DFT results

| Compound | Space group | Theory | Optimally tuned α_SR [%] | Wannier function spread (tuning orbital) [Å²] |
|---|---|---|---|---|
| MgCd2Se3 | Imm2 | an optimally tuned hybrid (PBE-based) | 34.6 | 2.71 |
| Mg3TeSe2 | Cc | an optimally tuned hybrid (PBE-based) | 44.3 | 2.75 |